Formula; Space group; experiment; Theory; Remark; E_f [eV per atom]
ordered K1.5Li0.5ZnF4; #164; -; r²SCAN; -; -2.81
Lu5Si3; #193; -; MS2; -; -0.68
In2Al4P5Sb; P3m1; -; PBEsol+D3(BJ); doubtful: it includes the strain energy of another functional's geometry; -0.28
La3RuPd2; #65; -; r²SCAN; -; -0.57
InGa5BP7; #160; -; HSE06; -; -0.33
PbBi7O8Cl8; I4mm; -; HSE06+D3; -; -1.29
K9Al3H4F14; #14; -; r²SCAN; -; -2.73
PrCu4Al8; I4/mmm; -; r²SCAN; -; -0.34
CuGaBrCl3; P1; -; r2SCAN+rVV10; -; -1.05
MoSi2-type Au2Al; #139; Au2Al (γ): formation enthalpy = -104.7 kJ/mol; PBEsol; -; -0.36
ZrIrCuAl; #216; -; PBEsol; -; -0.63
NiPtP4; #33; -; r²SCAN; -; -0.59
Li2Cu2NpTe4; #12; -; r2SCAN+rVV10; -; -0.75
ScHf2ZrP4; #10; -; r²SCAN; -; -1.51
Nb5B6; #65; -; r²SCAN; -; -0.84
Ni2InSb3; #6; -; r2SCAN+rVV10; -; -0.18